Q: What does DFT-LDA give for KBa2O6Br [Fm-3m]?
A: The cell volume V (Z = 4) is 572.9 Å³ and the volume per atom is 14.32 Å³.

Task: estimate the r²SCAN result for CuSe [Cmcm].
Answer: cell volume V (Z = 12) 471.6 Å³